DFT results

formula, symmetry, case, measured, functional, remark, net magnetic moment μ [μB per atom]
tetragonal iron hemiboride, -, -, "saturation moment per atom = 1.27 μB (0 K, absolute saturation)", r2SCAN, -, 1.55
tetragonal V2CrAl intermetallic, "P4/mmm, #123", -, -, r2SCAN, -, 0.00
hexagonal ytterbium palladium arsenide YbPdAs, "P-62m, #189", -, -, r2SCAN, -, 0.13
trigonal sodium copper gallium fluoride NaCuGaF6, "P-31c, #163", -, -, r2SCAN, -, 0.11
tetragonal CrPt9In2 intermetallic, "P4/mmm, #123", -, -, r2SCAN, -, 0.00
hexagonal CoNi5 intermetallic, "P-6m2, #187", "(11-20) surface plane, slab thickness = 7.3 Å", -, PBEsol, -, 0.86
triclinic C9H8CuN4O3, "P-1, #2", -, -, r2SCAN+rVV10, -, 0.04
CoCuO4, I41md, -, -, r2SCAN, -, 0.33
CsBaPuCl6, P-31c, -, -, r2SCAN+U, -, 0.56
tetragonal SnCeOS2, "P4/nmm, #129", -, -, r2SCAN, -, 0.12
calcium-ferrite-type CaGa2O4, -, -, -, r2SCAN, -, 0.00
orthorhombic C6H4Cl2N2Ni, "Pnma, #62", -, -, r2SCAN+rVV10, -, 0.00
LaYCoCu, Amm2, -, -, r2SCAN, -, 0.11
monoclinic gallium uranium iodide GaUI4, "C2/m, #12", -, -, r2SCAN+rVV10, -, 0.50
rhombohedral manganese molybdenum sulfide Mn3MoS8, "R-3m, #166", -, -, rVV10, doubtful, 0.58
NaPuWMoO8, I-4, -, -, r2SCAN+U, -, 0.42